| Crystal | Space group | Functional | Result |
|---|---|---|---|
| Ca₂Ru₂Si₂B | #12 | DFT (r2SCAN) | absolute value of the nuclear quadrupole coupling constant of boron 1.81 MHz; highest NQR transition frequency for B 0.922 MHz |
| C10H17Br2N3 | P21 | r²SCAN+rVV10 | elastic constant C46 -0.2 GPa |